Simulation summary

We ran PET-OMat-S (machine-learned potential) on La3Cu4Al4 (space group I-43m) and found that its unit cell volume (Z = 2) is 453.4 Å³.
When PtAgCu3 (space group Cm) is calculated with PET-OMat-S (machine-learned potential), the volume of the unit cell is 138.2 Å³ and the number of formula units Z is 2.
We ran PET-OMat-S (machine-learned potential) on CdZn3S2Te2 (space group R3m) and found that its cell volume V (hexagonal axes) is 628.1 Å³ and its number of formula units Z is 3.
When Tl2TeCl2Br4 (space group C2/m) is calculated with r2SCAN, the cell volume V is 582.7 Å³, the number of atoms in the cell is 18 and the volume per atom is 32.37 Å³.
We ran SevenNet-l3i5 (machine-learned potential) on YSc2InN4 (space group I4/mmm) and found that its unit cell volume (16 atoms) is 205.4 Å³.
We ran EAM (force field) on A15 Ta3Au and found that its unit cell volume is 151.6 Å³, its number of formula units Z is 2 and its volume per atom is 18.95 Å³.
We ran r2SCAN+U on InCr2Mo5O12 (space group R3) and found that its unit-cell volume (hexagonal axes, 60 atoms) is 691.2 Å³ and its volume per atom is 11.52 Å³.
When α-PbO2-type germanium(IV) oxide is calculated with TM, the volume of the conventional unit cell (12 atoms) is 111.2 Å³.
We ran r2SCAN on Ba4Sn5Ge2 (space group P2/m) and found that its conventional cell volume is 374.8 Å³ and its number of atoms in the cell is 11.
When BiSF (space group P63mc) is calculated with rev-vdW-DF2, the volume of the unit cell is 129.6 Å³ and the number of atoms in the cell is 6.
We ran r2SCAN on InGa2AlO6 (space group Cm) and found that its volume of the unit cell is 220.8 Å³ and its number of formula units Z is 2.
When MgCd3Te4 (space group Amm2) is calculated with HSEsol, the unit cell volume is 542.1 Å³, the number of formula units Z is 2 and the volume per atom is 33.88 Å³.